Within r2SCAN meta-GGA, melt-quenched amorphous SiN0.493 (2.591 g/cc) (remark: a learned potential made the glass) is found to have a static dielectric constant of 12.443. amorphous Ti61Hf31Pb8 oxide was studied in r2SCAN meta-GGA (remark: a learned potential made the glass), where its static dielectric constant equals 28.6. amorphous Hf87Sc8Si5 oxide was studied in r2SCAN meta-GGA (remark: a learned potential made the glass), where its static dielectric constant equals 19.408. Within r2SCAN meta-GGA, melt-quenched amorphous Si22.2Zr6.8Al5.1O65.8 (remark: a learned potential made the glass) is found to have a static dielectric constant of 6.000.